DFT results

r2SCAN meta-GGA predicts that K10LaSi3O12(NO3) (R3) has a unit cell volume (hexagonal axes, Z = 3) of 1519 Å³.
GGA-PBE gives Mg₂Cd₂Zn₂S₅O (Cm) a unit cell volume (24 atoms) of 506.3 Å³ and a volume per atom of 21.10 Å³.